Simulation summary

| Crystal | Space group | Functional | Result |
|---|---|---|---|
| Mn4MoNb5 | P4/mmm | DFT (r2SCAN) | conventional cell volume (Z = 1) 147.4 Å³ |
| AsCdNaO4 | I-4 | hybrid DFT (HSE06) | conventional cell volume (Z = 2) 236.3 Å³ |
| thortveitite-type As2Cd2O7 | C2/m | MACE-MPA-0 (machine-learned potential) | conventional cell volume (Z = 2) 319.7 Å³ |
| Au2BaMgZn | I-4m2 | r2SCAN-L | conventional cell volume 242.6 Å³; number of formula units Z 2; volume per atom 24.26 Å³ |
| KBiO2 | R-3m | PET-OMat-S (machine-learned potential) | conventional cell volume (hexagonal axes, 12 atoms) 215.5 Å³ |
| Br6RbV | F-43m | hybrid DFT (HSE06) | conventional cell volume (Z = 4) 1185 Å³ |
| BeLi2SiTe4 | I-4 | DFT (r2SCAN) | conventional cell volume (16 atoms) 441.0 Å³ |
| NiPdTe | Pnma | r2SCAN+rVV10 | conventional cell volume 196.7 Å³; number of atoms in the cell 12 |
| As2Se2S | C2/m | rev-vdW-DF2 | conventional cell volume 461.8 Å³; number of atoms in the cell 20 |
| La2S3 | Pnma | DFT-PBEsol | conventional cell volume (Z = 4) 482.3 Å³ |
| SiC7 | Cm | DFT (r2SCAN) | conventional cell volume 109.9 Å³; number of atoms in the cell 16 |
| Br6Na3Pu | R3 | r2SCAN+rVV10 | conventional cell volume (hexagonal axes, 30 atoms) 923.1 Å³ |
| hexagonal diamond Si | P63/mmc | DFT-PBEsol | conventional cell volume (4 atoms) 80.43 Å³; volume per atom 20.11 Å³ |
| La2LiTl2Zn | P-6m2 | DFT-PBE | conventional cell volume 160.7 Å³; number of atoms in the cell 6; volume per atom 26.78 Å³ |
| BeN2W | R3m | B3LYP | conventional cell volume (hexagonal axes, 12 atoms) 108.1 Å³; volume per atom 9.010 Å³ |
| α-cristobalite GeO2 | P41212 | DFT-PBE | conventional cell volume (Z = 4) 188.6 Å³ |